Task: estimate the r2SCAN result for Sr_La–Sr_La in hexagonal lanthanum oxide (remark: the host may rearrange around Sr_La–Sr_La(0)).
Answer: ε(0/-2) − Ev 0.38 eV

Q: What does HSE06 give for the point defect O_i in ZnTiB2O6 [No. 14]?
A: The ε(+2/0) − Ev is 0.89 eV, the Ec − ε(+2/0) is 3.49 eV, the ε(0/-2) − Ev is 2.43 eV and the Ec − ε(0/-2) is 1.96 eV.

Q: What does r2SCAN with HSE06 band edges give for the point defect Va_Te in yttrium oxytelluride (Y2O2Te) [No. 139] (remark: further charges may be stable; Its formation energy is below zero at every Fermi level, so either the crystal takes up this defect in bulk, or a competing phase that would limit it isn't listed)?
A: The ε(+2/+1) − Ev is 1.46 eV, the Ec − ε(+2/+1) is 0.19 eV, the ε(+1/0) − Ev is 1.60 eV and the Ec − ε(+1/0) is 0.05 eV.

Q: What does HSE06 give for the point defect Va_S in Sc2SrS4 [No. 62] (4c site (0.38, 0.25, 0.53)) (remark: further charges may be stable)?
A: The ε(+2/+1) − Ev is 2.21 eV, the Ec − ε(+2/+1) is 0.12 eV, the ε(+1/0) − Ev is 2.30 eV and the Ec − ε(+1/0) is 0.03 eV.

Q: What does HSE06 give for the point defect C_O in quartz-type boron arsenate [No. 152] (6c site (0.13, 0.72, 0.29)) (remark: further charges may be stable)?
A: The ε(+4/+2) − Ev is 1.68 eV, the Ec − ε(+4/+2) is 4.89 eV, the ε(+2/0) − Ev is 2.73 eV, the Ec − ε(+2/0) is 3.84 eV, the ε(0/-1) − Ev is 4.53 eV and the Ec − ε(0/-1) is 2.04 eV.

Q: What does HSE06 give for the point defect Mg_Cu in SnAlCuSe4 [No. 82] (remark: further charges may be stable)?
A: The ε(+1/-1) − Ev is 1.48 eV and the Ec − ε(+1/-1) is 0.10 eV.

Q: What does HSE06 give for the point defect Ru_i in alpha-arsenic triselenide?
A: The ε(+2/+1) − Ev is 0.97 eV, the Ec − ε(+2/+1) is 1.10 eV, the ε(-1/-2) − Ev is 1.38 eV and the Ec − ε(-1/-2) is 0.69 eV.

Q: What does HSE06 give for the point defect Va_Ge in Cd2GeSiP4 [No. 82]?
A: The ε(+2/+1) − Ev is 0.69 eV, the Ec − ε(+2/+1) is 1.40 eV, the ε(+1/0) − Ev is 0.70 eV, the Ec − ε(+1/0) is 1.39 eV, the ε(0/-1) − Ev is 1.73 eV and the Ec − ε(0/-1) is 0.35 eV.

Q: What does HSE06 give for the point defect Bi_i in Bi2CaO4 [No. 15]?
A: The ε(+3/+2) − Ev is 2.15 eV, the Ec − ε(+3/+2) is 1.52 eV, the ε(-1/-3) − Ev is 3.24 eV and the Ec − ε(-1/-3) is 0.42 eV.

Q: What does HSE06 give for La_Al–F_O in sapphire (alumina) (remark: some electrons of F_O–La_Al(-2) may be the host's own)?
A: The ε(-1/-2) − Ev is 7.44 eV and the Ec − ε(-1/-2) is 0.67 eV.

Task: estimate the HSE06 result for the point defect Ta_i in TaLi5O5 [No. 12].
Answer: ε(+4/+3) − Ev 3.41 eV, Ec − ε(+4/+3) 1.95 eV, ε(+3/+2) − Ev 4.33 eV and Ec − ε(+3/+2) 1.04 eV

Q: What does PBE0 give for interstitial F in alpha-quartz SiO2 [P3221] (remark: F_i(+1) can rearrange into a lower defect; F_i can rearrange into a lower defect)?
A: The ε(+1/0) − Ev is 1.27 eV.

Task: estimate the r2SCAN with HSE06 band edges result for Pb on Tl's site in Tl3BS3 [P21/m] (site 4f at 0.28 0.55 0.67).
Answer: ε(+1/0) − Ev 1.75 eV and Ec − ε(+1/0) 0.01 eV

Q: What does HSE06 give for the point defect Cu_i in monoclinic silver carbonate?
A: The ε(+1/-1) − Ev is 1.51 eV and the Ec − ε(+1/-1) is 0.37 eV.

Task: estimate the HSE06 result for the point defect Va_N in Mg2GeSiN4 [No. 31] (site at 0 0.64 0.65, multiplicity 2, Wyckoff letter a) (remark: further charges may be stable).
Answer: ε(+2/+1) − Ev 0.19 eV, Ec − ε(+2/+1) 3.78 eV, ε(+1/0) − Ev 2.91 eV, Ec − ε(+1/0) 1.06 eV, ε(0/-1) − Ev 3.32 eV and Ec − ε(0/-1) 0.65 eV

Q: What does HSE06 give for the point defect Al_Hf in monoclinic hafnium oxide [No. 14] (remark: the host may rearrange around Al_Hf(+1))?
A: The ε(+1/0) − Ev is 0.48 eV and the Ec − ε(+1/0) is 5.21 eV.

Q: What does HSE06 give for the point defect Mo_Zr in ferroelectric orthorhombic zirconia?
A: The ε(-1/-2) − Ev is 5.09 eV, the Ec − ε(-1/-2) is 0.42 eV, the ε(-2/-3) − Ev is 5.22 eV, the Ec − ε(-2/-3) is 0.29 eV, the ε(-3/-4) − Ev is 5.24 eV and the Ec − ε(-3/-4) is 0.26 eV.

Task: estimate the HSE06 result for Cl on O's site in MgSeO4 [Pnma] (site 4c at 0.12 0.25 0.79).
Answer: ε(+1/-1) − Ev 3.06 eV and Ec − ε(+1/-1) 2.57 eV

Task: estimate the r2SCAN result for the point defect C_Ti in melt-quenched amorphous Ti0.3333O0.6667 (arithmetic mean over sites) (remark: the same calculation in HSE06 failed its lab check; a learned potential made the glass).
Answer: ε(+1/0) − Ev 0.46 eV, ε(0/-1) − Ev 2.82 eV and ε(-1/-2) − Ev 3.01 eV

Q: What does r2SCAN with HSE06 band edges give for interstitial F in ZnPdF6 [R-3]?
A: The ε(+1/0) − Ev is 0.86 eV, the Ec − ε(+1/0) is 3.01 eV, the ε(0/-1) − Ev is 2.88 eV and the Ec − ε(0/-1) is 0.99 eV.

Task: estimate the HSE06 result for the point defect Va_O in W2InCuO8 [No. 15] (Wyck. 8f, x/a = 0.13, y/b = 0.32, z/c = 0.1) (remark: further charges may be stable).
Answer: ε(+2/0) − Ev 0.42 eV and Ec − ε(+2/0) 1.27 eV

Task: estimate the r2SCAN result for a vacancy of In next to interstitial F in bixbyite In2O3 [Ia-3] (remark: v_In–F_i(-2) can rearrange into a lower defect; the host may rearrange around v_In–F_i(-2); v_In–F_i(-4) may not be converged; v_In–F_i can rearrange into a lower defect; at or just beyond a band edge in HSE06).
Answer: ε(-2/-4) − Ev 1.91 eV

Q: What does HSE06 give for the point defect Sb_Sn in wurtzite-stannite CZTS?
A: The ε(+1/0) − Ev is 0.53 eV, the Ec − ε(+1/0) is 0.69 eV, the ε(0/-1) − Ev is 0.61 eV and the Ec − ε(0/-1) is 0.61 eV.

Task: estimate the r2SCAN+rVV10 with HSE06 band edges result for the point defect Li_Mg in BiMgBa2Sb [No. 36].
Answer: ε(0/-1) − Ev 0.02 eV and Ec − ε(0/-1) 1.17 eV

Q: What does HSE06 give for the point defect Cl_O in TmRbP4O12 [No. 14] (Wyckoff 4e, x = 0.16, y = 0.71, z = 0.1) (remark: 4f levels left out)?
A: The ε(+1/-1) − Ev is 4.35 eV and the Ec − ε(+1/-1) is 3.23 eV.

Q: What does HSE06 give for Er on Ca's site in CaAcAgTe3 [P21/m] (remark: 4f levels left out)?
A: The ε(+1/0) − Ev is 1.45 eV and the Ec − ε(+1/0) is 0.03 eV.

Task: estimate the HSE06 result for C on P's site in LaAs2P3 [P21/m] (site 4f at 0.38 0.59 0.02).
Answer: ε(0/-1) − Ev 0.02 eV and Ec − ε(0/-1) 0.07 eV

Task: estimate the HSE06 result for the point defect Va_Zn in Zn2OS [No. 122].
Answer: ε(+4/+2) − Ev 0.51 eV, Ec − ε(+4/+2) 2.05 eV, ε(+2/0) − Ev 0.83 eV, Ec − ε(+2/0) 1.73 eV, ε(0/-2) − Ev 1.54 eV and Ec − ε(0/-2) 1.02 eV

Q: What does r2SCAN+rVV10 with HSE06 band edges give for Ta vacancy in Tl3Cu3Ta2S8 [C2] (remark: further charges may be stable)?
A: The ε(-3/-5) − Ev is 2.09 eV and the Ec − ε(-3/-5) is 0.53 eV.

Q: What does r2SCAN with HSE06 band edges give for the point defect As_S in ZnP2S6 [No. 15] (Wyck. 8f, x/a = 0.15, y/b = 0.44, z/c = 0.58)?
A: The ε(+1/0) − Ev is 0.62 eV, the Ec − ε(+1/0) is 2.42 eV, the ε(0/-1) − Ev is 1.49 eV and the Ec − ε(0/-1) is 1.56 eV.

Q: What does HSE06 give for the point defect Br_Se in CuYSe2 [No. 12] (crystallographic site 4i, (x, y, z) = (0.38, 0, 0.71))?
A: The ε(+1/0) − Ev is 1.91 eV and the Ec − ε(+1/0) is 0.06 eV.

Task: estimate the HSE06 result for Sb vacancy in OsSbSe [P21/c].
Answer: ε(0/-1) − Ev 0.73 eV, Ec − ε(0/-1) 1.06 eV, ε(-1/-2) − Ev 1.13 eV, Ec − ε(-1/-2) 0.66 eV, ε(-2/-3) − Ev 1.42 eV and Ec − ε(-2/-3) 0.37 eV